r2SCAN run on NbMn2Pd9 in P4/mmm, tetragonal finished: modulus of rigidity (G) = 67.7 GPa, E = 180 GPa, Poisson's ratio = 0.33, mass density = 10.7 g/cm³, inverse volume compressibility = 174 GPa, A^U = 1.1